Q: What does r2SCAN meta-GGA give for Ru₆Nb₅Ta (Immm, #71)?
A: The cell volume V is 378.5 Å³ and the number of atoms in the cell is 24.